r2SCAN meta-GGA gives Sc₂MgPd (P4/mmm, #123) a minimum scandium–palladium bond distance d_min of 2.86 Å and a minimum scandium–magnesium bond distance d_min of 3.13 Å.
r2SCAN+rVV10 predicts that TlSi₆ (R3̄m, #166) (NM calculation) has a density ρ of 4.08 g/cc, a cohesive energy of 4.39 eV/atom and an electronic DOS g(E_F) of 0.07 per eV per atom.
r2SCAN + SOC gives electrons in La4TiO4Se4 (C2/m) (remark: The undoped crystal's own electrons and holes change the coefficient by 10 μV/K or more up to 10¹⁸ per cm³ at 600 K and up to 10¹⁹ at 900 K, and the second set's often at heavier doping and lower temperature too. Those values hang on the gap, and on giving electrons and holes the same relaxation time. r2SCAN usually makes a gap too narrow. HSE06 gives these bands a gap of 1.42 eV) a Seebeck coefficient α for a doping density of 1e+18/cm³ at room temperature of -609 uV/K, a Seebeck coefficient α for a doping density of 1e+19/cm³ at room temperature of -411 uV/K, a Seebeck coefficient α for a doping density of 1e+20/cm³ at room temperature of -212 uV/K and a Seebeck coefficient α for a doping density of 1e+21/cm³ at room temperature of -12 uV/K.
r2SCAN meta-GGA predicts that LiCuO2 (C2/m) (at 300 K) has a κ_L of 16 W/(m·K), a lattice thermal conductivity κ_pure of isotopically pure material of 16 W/(m·K), a lattice thermal conductivity including grain-boundary scattering (100 nm grains) of 12 W/(m·K), a lattice contribution to the thermal diffusivity of 4.6 mm²/s, a volumetric heat capacity at constant volume of 3.36 MJ/(m³ K) and a mode-heat-capacity-weighted average anharmonic linewidth as a percentage of frequency of 3.7.